Formula  Symmetry  System  Theory  Length of lattice vector a [angstrom]  Cell length b [angstrom]  Unit-cell edge length c [angstrom]  Minimum Zn–Zn separation [angstrom]
intermetallic Sr6Ga9Al13Zn2  C222, No. 21  long dopant–dopant distance  r²SCAN  6.218  18.58  11.04  4.366